1. MgInSn2 (P4/mmm, #123): DFT-r2SCAN width of the hyperbolic region 0.00 eV, avg. Im ε_inter for λ from 800 to 2500 nm 51
2. La2Ni3RhGa4 (P-4m2, #115): DFT-r2SCAN width of the hyperbolic region 0.00 eV, avg. Im ε_inter for λ from 800 to 2500 nm 44
3. Mg3Ga2Al (Ibam, #72): DFT-r2SCAN width of the hyperbolic region 0.00 eV, avg. Im ε_inter for λ from 800 to 2500 nm 31
4. Ca2Rh2In (Immm, #71): DFT-r2SCAN width of the hyperbolic region 0.00 eV, avg. Im ε_inter for λ from 800 to 2500 nm 26
5. LaPt4Al6 (P-6m2, #187): DFT-r2SCAN width of the hyperbolic region 0.00 eV, avg. Im ε_inter for λ from 800 to 2500 nm 42
6. FeNi9Al2 (P4/mmm): DFT-r2SCAN width of the hyperbolic region 0.00 eV, avg. Im ε_inter for λ from 800 to 2500 nm 53
7. LaCuGe3 (Cmmm, #65): DFT-r2SCAN width of the hyperbolic region 0.00 eV, avg. Im ε_inter for λ from 800 to 2500 nm 41
8. Y2CuAl (Amm2, #38): DFT-r2SCAN width of the hyperbolic region 0.00 eV, avg. Im ε_inter for λ from 800 to 2500 nm 36
9. LaRhGa4Ge2 (P4/mmm, #123): DFT-r2SCAN width of the hyperbolic region 0.00 eV, avg. Im ε_inter for λ from 800 to 2500 nm 45
10. Mg8PtGa2 (C2/m, #12): DFT-r2SCAN width of the hyperbolic region 0.00 eV, avg. Im ε_inter for λ from 800 to 2500 nm 42
11. Ca3PtZn3 (C2/m, #12): DFT-r2SCAN width of the hyperbolic region 0.00 eV, avg. Im ε_inter for λ from 800 to 2500 nm 35
12. Mg8Rh2Bi3 (Cmmm, #65): DFT-r2SCAN width of the hyperbolic region 0.00 eV, avg. Im ε_inter for λ from 800 to 2500 nm 34
13. Nb2RhPd (P4/mmm, #123): DFT-r2SCAN width of the hyperbolic region 0.00 eV, avg. Im ε_inter for λ from 800 to 2500 nm 37
14. BaPt2ZnSn (I-4m2, #119): DFT-r2SCAN width of the hyperbolic region 0.00 eV, avg. Im ε_inter for λ from 800 to 2500 nm 28
15. Zr6CoPt2 (Amm2, #38): DFT-r2SCAN width of the hyperbolic region 0.00 eV, avg. Im ε_inter for λ from 800 to 2500 nm 56
16. Sr3Mg8Zn3 (Immm, #71): DFT-r2SCAN width of the hyperbolic region 0.00 eV, avg. Im ε_inter for λ from 800 to 2500 nm 47
17. VRuRhIr (Pmmm, #47): DFT-r2SCAN width of the hyperbolic region 0.00 eV, avg. Im ε_inter for λ from 800 to 2500 nm 62
18. Rh6IrPt (P4/mmm, #123): DFT-r2SCAN width of the hyperbolic region 0.00 eV, avg. Im ε_inter for λ from 800 to 2500 nm 74
19. Pd2ZnIn (P4/mmm, #123): DFT-r2SCAN width of the hyperbolic region 0.00 eV, avg. Im ε_inter for λ from 800 to 2500 nm 14
20. Sc5HfAg4 (P4/mmm, #123): DFT-r2SCAN width of the hyperbolic region 0.00 eV, avg. Im ε_inter for λ from 800 to 2500 nm 31
21. ZrCuZn (Immm, #71): DFT-r2SCAN width of the hyperbolic region 0.00 eV, avg. Im ε_inter for λ from 800 to 2500 nm 36
22. MgZn3Ga (P21/m, #11): DFT-r2SCAN width of the hyperbolic region 0.00 eV, avg. Im ε_inter for λ from 800 to 2500 nm 70
23. YPtAu (I4mm, #107): DFT-r2SCAN width of the hyperbolic region 0.00 eV, avg. Im ε_inter for λ from 800 to 2500 nm 20
24. Y2RhIrAl4 (Amm2, #38): DFT-r2SCAN width of the hyperbolic region 0.00 eV, avg. Im ε_inter for λ from 800 to 2500 nm 29
25. AgTeBr4 (Cccm): r2SCAN+rVV10 width of the hyperbolic region 1.89 eV, avg. Im ε_inter for λ from 800 to 2500 nm 5.7
26. Ta5Mo2 (C2/m): DFT-r2SCAN width of the hyperbolic region 0.00 eV, avg. Im ε_inter for λ from 800 to 2500 nm 40
27. Sr3Rh2Sn7 (Cmmm, #65): DFT-r2SCAN width of the hyperbolic region 0.00 eV, avg. Im ε_inter for λ from 800 to 2500 nm 37
28. Sr2AgIn5 (Cmcm, #63): DFT-r2SCAN width of the hyperbolic region 0.00 eV, avg. Im ε_inter for λ from 800 to 2500 nm 41
29. LaMgZn (Pmma, #51): DFT-r2SCAN width of the hyperbolic region 0.00 eV, avg. Im ε_inter for λ from 800 to 2500 nm 45
30. SrIrGa3 (I4mm, #107): DFT-r2SCAN width of the hyperbolic region 0.00 eV, avg. Im ε_inter for λ from 800 to 2500 nm 41
31. SrCuZn3 (Cmcm, #63): DFT-r2SCAN width of the hyperbolic region 0.00 eV, avg. Im ε_inter for λ from 800 to 2500 nm 42
32. Ag5Br6 (C2/m, #12): r2SCAN+rVV10 width of the hyperbolic region 1.02 eV, avg. Im ε_inter for λ from 800 to 2500 nm 2.6